First-principles data

Compound & Symmetry & Method & Remark & Total spin moment [μB per formula unit] \\
\hline
Ga$_{2}$Sc$_{6}$N & Fm$\bar{3}$m & r2SCAN & the magnetic order is undecided & 1.11 \\
AlFe$_{5}$Zr$_{3}$ & P6$_{3}$/mmc & r2SCAN & the magnetic order is undecided & 3.7 \\
Rb$_{2}$O & P$\bar{3}$m1 & rev-vdW-DF2 & - & 0.00 \\
Cu$_{2}$GdLiF$_{8}$ & I422 & r2SCAN & the magnetic order is undecided & 5.00 \\